Computed values

crystal	space group	functional	result
AlMnO3	P-1	GGA-PBE	unit-cell volume 96.51 Å³; number of atoms in the cell 10; volume per atom 9.651 Å³
Na2FeTeO6	R3	r²SCAN+U	volume of the conventional unit cell (hexagonal axes, 30 atoms) 356.1 Å³; volume per atom 11.87 Å³
PdTi2ZrSi4	Pm	PET-MAD-S 1.6 (machine-learned potential)	cell volume 126.2 Å³; number of formula units Z 1
WVZr	P4/nmm	vdW-DF2	cell volume V 110.2 Å³; number of formula units Z 2; volume per atom 18.36 Å³
Hf2N2O	I4/mmm	SevenNet-l3i5 (machine-learned potential)	conventional cell volume (10 atoms) 174.5 Å³
AlGa3Cd4Ag4Te6Se6	P1	r²SCAN	volume of the unit cell (24 atoms) 695.3 Å³; volume per atom 28.97 Å³
ilmenite-type sodium manganese trichloride	-	HSE	conventional cell volume (hexagonal axes) 713.1 Å³; number of formula units Z 6; volume per atom 23.77 Å³
tantalum(V) oxide	Pmmn	GGA-PBE	unit-cell volume 197.6 Å³; number of atoms in the cell 14; volume per atom 14.12 Å³
V2O5	P21/m	r²SCAN+rVV10	unit cell volume 340.5 Å³; number of formula units Z 4
brookite titania	Pbca	GGA-PBEsol	volume of the conventional unit cell (Z = 8) 256.0 Å³
InAg2Sm	I4/mmm	LDA+U	volume of the conventional unit cell 164.6 Å³; number of atoms in the cell 8
SnTi2TaSe8	P2/m	PBE+D3(BJ)	conventional cell volume 269.6 Å³; number of formula units Z 1